Compound	Symmetry	Case	Theory	Remark	Result
Ti4Ag2O9	C2/m	Nb-on-Ti substitution, Wyckoff position 4i (0.39, 0, 0.14)	r2SCAN with HSE06 band edges	further charges may be stable	(+1/0) charge transition level above the VBM 2.71 eV
chalcopyrite CuInSe2	I-42d	In on Cu's site	r2SCAN with HSE06 band edges	further charges may be stable	(+2/+1) charge transition level above the VBM 0.74 eV; (+2/+1) charge transition level below the CBM 0.02 eV; (+1/0) charge transition level above the VBM 0.75 eV; (+1/0) charge transition level below the CBM 0.01 eV
zircon-type yttrium arsenate	I41/amd	O monovacancy	HSE06	further charges may be stable	(+2/0) charge transition level above the VBM 1.90 eV; (+2/0) charge transition level below the CBM 4.21 eV
HgCd3Te4	P-43m	Li on Hg's site	r2SCAN+rVV10 with HSE06 band edges	-	(0/-1) charge transition level above the VBM 0.04 eV; (0/-1) charge transition level below the CBM 1.08 eV
epsilon-gallium selenide	-	Se monovacancy, Wyckoff position 2g (0, 0, 0.35)	r2SCAN+rVV10 with HSE06 band edges	-	(0/-1) charge transition level above the VBM 1.06 eV; (0/-1) charge transition level below the CBM 0.78 eV; (-1/-2) charge transition level above the VBM 1.46 eV; (-1/-2) charge transition level below the CBM 0.38 eV
α-Al2O3	R-3c	Ge on Al's site next to Mg on Al's site	r²SCAN	some electrons of Ge_Al–Mg_Al(-3) may be the host's own; some electrons of Ge_Al–Mg_Al(-4) may be the host's own	(-3/-4) charge transition level above the VBM 7.38 eV
Zn4B6O13	I-43m	B vacancy	HSE06	further charges may be stable	(+1/0) charge transition level above the VBM 2.10 eV; (+1/0) charge transition level below the CBM 3.38 eV; (0/-1) charge transition level below the CBM 2.80 eV
ZrMg4N4	P-1	native Zr interstitial	HSE06	-	(+4/+3) charge transition level above the VBM 1.56 eV; (+4/+3) charge transition level below the CBM 0.85 eV